Computed values

CsTl2Br4 in Cmcm was studied in r²SCAN+rVV10, where its N(EF) including spin-orbit coupling equals 0.51 per eV per atom.